Calculated properties

r2SCAN+rVV10 gives RbPbF<sub>3</sub> in R3c, no. 161 a volume of the unit cell (hexagonal axes) of 596.1 Å³ and a number of atoms in the cell of 30.
DFT (PBEsol) predicts that GaAl<sub>4</sub>As<sub>5</sub> in Cm, no. 8 has a volume of the unit cell of 456.2 Å³, a number of formula units Z of 2 and a volume per atom of 22.81 Å³.
MACE-MPA-0 (machine-learned potential) gives Li2TiN2 in P-3m1 a volume of the unit cell of 45.03 Å³ and a number of atoms in the cell of 5.
DFT (PBEsol) predicts that WPt<sub>6</sub>Sn in P4/mmm, no. 123 has a volume of the unit cell (Z = 1) of 125.1 Å³ and a volume per atom of 15.64 Å³.
r2SCAN meta-GGA predicts that NaGaSTe in Cc, no. 9 has a volume of the unit cell (16 atoms) of 442.9 Å³.
DFT (PBEsol) gives NbHg<sub>6</sub> in Fm-3m, no. 225 a volume of the unit cell of 629.6 Å³ and a number of atoms in the cell of 28.
r2SCAN+rVV10 gives KAc5S8 in I-4 a volume of the unit cell of 740.3 Å³ and a number of atoms in the cell of 28.
HISS gives RuAl<sub>2</sub> in I4/mmm, no. 139 a volume of the unit cell of 80.74 Å³, a number of atoms in the cell of 6 and a volume per atom of 13.46 Å³.
DFT-LDA gives PdBi in P6<sub>3</sub>/mmc, no. 194 a volume of the unit cell (Z = 2) of 86.45 Å³.
r2SCAN+U predicts that MnFe<sub>3</sub>(PO<sub>4</sub>)<sub>4</sub> in Pm, no. 6 has a volume of the unit cell (Z = 1) of 274.8 Å³.
DFT (PBE) predicts that antifluorite Rb2S in Fm-3m has a volume of the unit cell of 474.9 Å³, a number of formula units Z of 4 and a volume per atom of 39.57 Å³.
DFT (PBE) predicts that NbSiC<sub>2</sub> in Ima2, no. 46 has a volume of the unit cell (Z = 8) of 397.3 Å³.
HSE06 hybrid DFT gives MgZn<sub>2</sub>SeTe<sub>2</sub> in P3m1, no. 156 a volume of the unit cell of 169.9 Å³ and a number of formula units Z of 1.
r2SCAN meta-GGA predicts that Ca<sub>2</sub>LaTaO<sub>6</sub> in Pc, no. 7 has a volume of the unit cell of 272.8 Å³ and a number of formula units Z of 2.
DFT (PBE) predicts that CaRuO2S in P4/mmm has a volume of the unit cell (5 atoms) of 75.51 Å³ and a volume per atom of 15.10 Å³.
DFT (PBEsol) predicts that Be<sub>4</sub>La<sub>2</sub>YScO<sub>10</sub> in P1, no. 1 has a volume of the unit cell of 191.7 Å³ and a number of atoms in the cell of 18.
r2SCAN+rVV10 predicts that Cs<sub>2</sub>SiCl<sub>6</sub> in Fm-3m, no. 225 has a volume of the unit cell of 1026 Å³ and a number of atoms in the cell of 36.
r2SCAN+U+rVV10 gives CoH<sub>2</sub>Br<sub>2</sub> in C2/m, no. 12 a volume of the unit cell of 205.7 Å³ and a number of atoms in the cell of 10.
SevenNet-l3i5 (machine-learned potential) predicts that SrMgSSe in R3m has a volume of the unit cell (hexagonal axes) of 289.4 Å³, a number of atoms in the cell of 12 and a volume per atom of 24.11 Å³.
r2SCAN+rVV10 gives Tc<sub>3</sub>Se<sub>4</sub>I in P2<sub>1</sub>/c, no. 14 a volume of the unit cell (Z = 4) of 808.6 Å³.
r2SCAN meta-GGA predicts that Pb<sub>2</sub>CdSnS<sub>4</sub> in P4/mmm, no. 123 has a volume of the unit cell (Z = 1) of 198.0 Å³.
r2SCAN+rVV10 gives K<sub>3</sub>Sb<sub>2</sub> in C2/m, no. 12 a volume of the unit cell of 832.8 Å³ and a number of formula units Z of 4.
r2SCAN+U gives Ag<sub>3</sub>NiNbO<sub>5</sub> in P-1, no. 2 a volume of the unit cell of 536.0 Å³ and a number of atoms in the cell of 40.
DFT (PBEsol) predicts that In<sub>7</sub>P<sub>3</sub>As<sub>3</sub>Sb in Imm2, no. 44 has a volume of the unit cell (28 atoms) of 779.2 Å³.